Computed values

compound & symmetry & system & method & θ_D from elastic constants [K] \\
\hline
monoclinic Cu4TiGeSe3S3 & #8 & 1:1 superlattice & PET-MAD-S 1.6 (machine-learned potential) & 268.2 \\
monoclinic RbSnS2F & #11 & - & DFT (PBEsol) & 220.8 \\
Al4C2SSe & I-4 & - & DFT (PBEsol) & 586.9 \\
tetragonal ordered BeSn0.5Si0.5P2 & #82 & - & DFT (PBEsol) & 527.1 \\
monoclinic BaLaFeSnO6 & #7 & using the SrLaFeSnO6 cell parameters & HSE06 hybrid DFT & 491.0 \\
orthorhombic ZrNbO4F & #17 & - & DFT (PBEsol) & 524.7 \\
cubic MgMnRh2 & #225 & using the MgTaRh2 cell parameters & DFT (PBEsol) & 341.7 \\
orthorhombic Zr5NbFe3Zn3 & #35 & - & SevenNet-0 (machine-learned potential) & 235.0 \\
tetragonal ordered Mg0.2Cd0.4Hg0.4S & #119 & - & DFT (PBEsol) & 202.4 \\
tetragonal W2Co6Al3Cu & #107 & - & EAM (force field) & 296.6 \\
orthorhombic Hf3TaCN3 & #71 & - & DFT (PBEsol) & 529.5 \\
Mg3CdO4 & P4/nmm & - & DFT (PBEsol) & 635.8 \\
tetragonal PbTaNO2 & #123 & - & r2SCAN meta-GGA & 463.4 \\
monoclinic CaRu2S5O & #8 & - & SevenNet-0 (machine-learned potential) & 315.0 \\
rhombohedral ordered Si2.5Ge1.5C & #160 & - & DFT (PBEsol) & 467.6 \\